- FeLaGe (P-6m2, #187): DFT (r2SCAN) theoretical density 6.44 g/cc, atomisation energy per atom 4.58 eV/atom, density of states at the Fermi energy 0.515 per eV per atom
- a-Al0.63P0.3Si0.07O1.835: r2SCAN+rVV10 (remark: a learned potential made the glass) density (d) 2.868 g/cc, Young's modulus 113.032 GPa, average coordination number of the cations 4.393, avg. bond length 1.722 Å, E_form -2.933 eV/atom